DFT results

C16H12N2NiO5 in P-1
functional: r2SCAN+rVV10
volume of the conventional unit cell: 722.9 Å³
number of atoms in the cell: 72

CaO6PbTi2 in P4/mmm
functional: RPBE
volume of the conventional unit cell: 124.1 Å³
number of atoms in the cell: 10

HLiPt in P4/mmm
functional: r²SCAN
volume of the conventional unit cell (Z = 1): 30.46 Å³

CuI in P-3m1
functional: HSE06+D3
volume of the conventional unit cell: 111.9 Å³
number of formula units Z: 2
volume per atom: 27.98 Å³

AsHfTe in Immm
functional: r2SCAN+rVV10
volume of the conventional unit cell: 266.4 Å³
number of formula units Z: 4

Cr3Si-type AuV3
functional: vdW-DF3-opt2
volume of the conventional unit cell (8 atoms): 112.8 Å³

ScInN2 in P3m1
functional: AM05
volume of the conventional unit cell (4 atoms): 59.21 Å³

Al2Ti3W in P-3m1
functional: MS-PBEl
volume of the conventional unit cell: 96.15 Å³
number of atoms in the cell: 6

TaC in F-43m
functional: LDA
volume of the conventional unit cell: 108.0 Å³
number of atoms in the cell: 8
volume per atom: 13.51 Å³

Bi3Li7Pt2 in P-3m1
functional: r2SCAN+D4
volume of the conventional unit cell (12 atoms): 208.4 Å³
volume per atom: 17.37 Å³

SrLaAgSn in F-43m
functional: r2SCAN-L
volume of the conventional unit cell (16 atoms): 487.2 Å³

scheelite-type O4SrW
functional: r2SCAN+D3(BJ)
volume of the conventional unit cell (Z = 4): 347.4 Å³

BiO4Ta in Cmmm
functional: GGA-PBEsol
volume of the conventional unit cell: 169.2 Å³
number of atoms in the cell: 12
volume per atom: 14.10 Å³

BiKO2 in C2/c
functional: HSE
volume of the conventional unit cell (16 atoms): 315.7 Å³

Mo2NbTa2W in Cmm2
functional: r²SCAN
volume of the conventional unit cell (Z = 2): 200.5 Å³
volume per atom: 16.71 Å³

Al5Mn3N8 in P3m1
functional: r²SCAN
volume of the conventional unit cell: 173.6 Å³
number of atoms in the cell: 16